Calculations on LaRh<sub>2</sub>Al<sub>2</sub> intermetallic (I4/mmm, tetragonal) with r2SCAN yield a cell volume (Z = 4) of 379.0 Å³ and a volume per atom of 18.95 Å³. Calculations on the lanthanum aluminum oxide LaAlO<sub>3</sub> (P3m1, trigonal) with PBE yield a unit-cell volume (5 atoms) of 67.91 Å³. Calculations on the cesium palladium oxide Cs<sub>2</sub>PdO<sub>2</sub> (Immm, orthorhombic) with r2SCAN yield a unit cell volume (10 atoms) of 204.6 Å³. With PBE, we obtain for the mercury zinc tin oxide HgZnSn<sub>2</sub>O<sub>6</sub> (R3, rhombohedral) a volume of the conventional unit cell (hexagonal axes) of 388.4 Å³ and a number of formula units Z of 3. With r2SCAN+rVV10, we obtain for Ba2NF (R-3m) a volume of the unit cell (hexagonal axes, 12 atoms) of 269.9 Å³. With r2SCAN, we obtain for Ca2 Hg1 O6 Te1 (P2<sub>1</sub>/c, monoclinic) a unit cell volume (Z = 2) of 264.8 Å³. With r2SCANh, we obtain for inverse spinel CoGa<sub>2</sub>O<sub>4</sub> (Imma, orthorhombic) a volume of the conventional unit cell of 283.9 Å³ and a number of atoms in the cell of 28. With r2SCAN, we obtain for MgS2 (Pnnm) a unit-cell volume of 116.6 Å³ and a number of formula units Z of 2. Calculations on eta-Ti<sub>3</sub>N<sub>2</sub> (R-3m, rhombohedral) with PET-MAD-S 1.6 (machine-learned potential) yield a cell volume V (hexagonal axes, 15 atoms) of 168.3 Å³ and a volume per atom of 11.22 Å³. With r2SCAN+rVV10, we obtain for Ag1 Cu2 O4 P1 (P4/n, tetragonal) a unit cell volume (16 atoms) of 185.9 Å³. Calculations on KRb3AuBr2Cl (Pm) with PET-OMAD-S (machine-learned potential) yield a volume of the unit cell (Z = 1) of 303.1 Å³. Calculations on Ge1 Sb2 Te4 (R3m, rhombohedral) with rVV10 yield a unit cell volume (hexagonal axes, Z = 3) of 688.0 Å³.